Computed values

calcium tungsten oxide CaWO₄ (I4₁/a, no. 88) | HSE06 hybrid DFT | unit cell volume: 315.8 Å³ | number of atoms in the cell: 24 | volume per atom: 13.16 Å³